DFT results

| compound | symmetry | system | theory | result | expt. |
|---|---|---|---|---|---|
| half-Heusler CoNbSb | #216 | - | GGA-PBEsol | mass density 8.84 g/cm³; D(E_F) 1.39 per eV per atom | density 8.853 g/cm³ (half-Heusler, polycrystal, from lattice constant, hot pressed at 1000 C, X-ray density) |
| tetragonal NpSe₅U | #105 | - | r2SCAN+rVV10 | mass density 8.95 g/cm³; E_hull (compound itself excluded from the hull) -6 meV atom⁻¹; cohesive energy 4.89 eV/atom; D(E_F) 0.35 per eV per atom | - |
| InGaN2 | P3m1 | +1.2% biaxial strain in the (0001) plane | GGA-PBEsol | CBM effective mass 0.05 m0 | - |
| Ta2RuCu | P4mm | - | GGA-PBEsol | lowest zone-center optical phonon frequency (negative if imaginary) 136.0 cm^-1; phonon-limited in-plane resistivity ρ_ab at 300 K 20.60 micro-ohm cm; phonon-induced electrical resistivity in the c direction at 300 K 32.42 micro-ohm cm; e-ph coupling constant 0.340; electron MFP at 300 K 7.126 nm | - |
| rhombohedral BaF₄Pb | #166 | - | r²SCAN | mass density 6.28 g/cm³; E_hull (compound itself excluded from the hull) 6 meV atom⁻¹; cohesive energy 4.76 eV/atom | - |
| δ′-Al₃Li | #221 | - | GGA-PBE | DOS near E_F (about ±0.4 eV) 0.327 states/eV per atom; polycrystalline shear modulus in the Voigt-Reuss-Hill approximation 37.81 GPa; Young's modulus (Voigt–Reuss–Hill average) 94.87 GPa; C11 127.1 GPa; C12 33.11 GPa; C44 32.68 GPa | - |
| parkerite-type Bi₂Ni₃Se₂ | - | - | GGA-PBE | mass density 8.97 g/cm³; E_hull (compound itself excluded from the hull) -32 meV atom⁻¹; cohesive energy 3.74 eV/atom; D(E_F) 0.38 per eV per atom | density 9.21 g/cm³ (Bi2Ni3S2 type (parkerite), single crystal, X-ray density, X-ray diffraction) |
| CaY2As2Br2 | R-3m | - | GGA-PBE | mass density 4.08 g/cm³; E_hull (compound itself excluded from the hull) 143 meV atom⁻¹; cohesive energy 4.35 eV/atom | - |
| tetragonal Cu₂Hf | #139 | - | r²SCAN | mass density 11.40 g/cm³; E_hull (compound itself excluded from the hull) 60 meV atom⁻¹; cohesive energy 4.84 eV/atom; D(E_F) 0.47 per eV per atom | - |
| cubic GaHZr₃ | #221 | - | PBEsol with the coupling to phonons | electronic heat capacity coefficient γ_el 13.38 mJ/(mol K²) | - |
| orthorhombic Bi₂Cs₃SnTl₃ | #31 | - | GGA-PBE | V/N 51 Å3/atom | - |
| tetragonal CdSnY | #139 | - | r²SCAN | V/N 25 Å3/atom | - |
| monoclinic lithium uranate | #12 | temperature: 300 | Boltzmann equation in r2SCAN | directionally averaged lattice thermal conductivity κ_L at 300 K from the r2SCAN phonon BTE 9.69 W/(m K); coherence fraction κ_C/(κ_P + κ_C) at 300 K from r2SCAN BTE calculations 5 % | - |
| orthorhombic B₂CaRh₂ | #70 | - | HSE | computed band gap 0.0 eV | - |
| rock-salt MgSe | Fm-3m | - | GGA-PBEsol | static k value 17 | - |
| Ba4N2IBr | R-3m | - | G0W0@r2SCAN (with r2SCAN's spin-orbit coupling added) | computed smallest direct gap from G0W0 with spin-orbit coupling 2.08 eV; computed G₀W₀+SOC gap difference E_g(direct) − E_g(fundamental) 0.00 eV | - |
| cubic InLi | #221 | - | GGA-PBEsol | computed band gap 0.0 eV | - |
| InGa2AlAs4 | I-42m | - | HSE06@PBE | computed band gap 1.2 eV | - |
| rock-salt sodium bromide | - | uniaxial strain ∥ [001]: +2%, transverse dimensions constant | r²SCAN | computed band gap 5.0 eV | unstrained NaBr (NaCl structure, Fm-3m): band gap 7.5 eV |
| tetragonal Li₄N₂Sr | #141 | - | r2SCAN+rVV10 | CBM effective mass 0.31 m0 | - |
| tetragonal ordered K₀.₅Li₀.₅I | #122 | - | r2SCAN+rVV10 | total magnetic moment per atom 0.0 Bohr magnetons per atom | - |
| rhombohedral N₂NaTa | #166 | - | DFT-LDA | computed minimum vertical band gap 1.841 eV | - |
| Cu3Au-type Ir₃Nb | - | at the lattice parameters of HfIr₃ | GGA-PBEsol | lowest zone-center optical phonon frequency (negative if imaginary) 128.1 cm^-1; e-ph coupling constant 0.237; electron MFP at 300 K 16.78 nm | - |
| tetragonal Co₂H₆Sr | #123 | double counting: fixed, kelvin: 600 | PBEsol+DMFT at 600 K with a fixed double counting | magnetic-ion contribution to the states at the poorer edge of the DMFT gap (0 if there is no gap or a wide band sets it) 0.0 % | - |
| rhombohedral H₄HfNi₃ | #160 | - | r²SCAN | mass density 9.33 g/cm³; E_hull (compound itself excluded from the hull) 56 meV atom⁻¹; cohesive energy 3.93 eV/atom; D(E_F) 0.12 per eV per atom | - |
| TiSi | Fm-3m | - | vdW-DF-C09 | computed band gap 0.0 eV | TiSi (Pnma): band gap 0 eV (metallic, no gap) |
| RbFe2As2 | I4/mmm | - | r2SCAN+rVV10 | mass density 5.18 g/cm³; E_hull (compound itself excluded from the hull) -49 meV atom⁻¹; cohesive energy 3.72 eV/atom; D(E_F) 0.38 per eV per atom | - |
| cubic Ca₃NSb | #221 | - | GGA-PBEsol | reciprocal of the direction-averaged inverse hole effective mass 0.142 m0; polycrystalline shear modulus in the Voigt-Reuss-Hill approximation 53.39 GPa; Young's modulus (Voigt–Reuss–Hill average) 124.6 GPa; C11 135.2 GPa; C12 26.07 GPa | - |
| monoclinic HP₂Rb₃Zn | #8 | - | r²SCAN | electronic dielectric permittivity ε_el (r2SCAN meta-GGA) 4.04 | - |
| NaGdS2 | R-3m | - | GGA-PBEsol | mass density 4.50 g/cm³ | - |
| hexagonal GaInO₃ | - | - | HSE06@PBE | computed band gap 3.1 eV | GaInO3 (β-Ga2O3 type, C2/m): band gap 3.3 eV (approximate) |
| orthorhombic BaH₆PtSr | #41 | - | r²SCAN | electronic dielectric permittivity ε_el (r2SCAN meta-GGA) 6.75 | - |